r²SCAN run on Zn7Co5Mg (Imm2) finished: DOS(EF) = 0.30 per eV per atom
r²SCAN run on ZnZr2As (P21/m) finished: DOS(EF) = 0.44 per eV per atom
r²SCAN run on Zn2Au2Ca3As4 (P-3m1) finished: DOS(EF) = 0.030 per eV per atom
r²SCAN run on Zn3NbTi4 (Pmmm) finished: DOS(EF) = 0.70 per eV per atom